Calculated properties

orthorhombic FeGa (Pnma) by r²SCAN (remark: the magnetic order is undecided) => net magnetization 1.24 μB/atom